Simulation summary

Zn15RuO12S4 [Cm] by DFT (r2SCAN) => cell volume (64 atoms) 861.4 Å³
rock-salt RbH [Fm-3m] by hybrid DFT (HSE06) => cell volume 218.4 Å³, number of formula units Z 4, volume per atom 27.30 Å³
SrSn4Se5 [Immm] by DFT (r2SCAN) => cell volume 563.5 Å³, number of atoms in the cell 20
baddeleyite-type scandium oxyfluoride by HSE06+D3 => cell volume 134.4 Å³, number of atoms in the cell 12
Hf2Zr2O [P4/mmm] by DFT (LDA) => cell volume (5 atoms) 87.11 Å³
Cr10MnCu [C2/m] by SevenNet-l3i5 (machine-learned potential) => cell volume (Z = 2) 277.0 Å³
calcium fluoride [P42/mnm] by SevenNet-l3i5+D3(BJ) (machine-learned potential) => cell volume 96.25 Å³, number of atoms in the cell 6, volume per atom 16.04 Å³
aluminum arsenate [I-4] by DFT (PBE) => cell volume (Z = 2) 204.6 Å³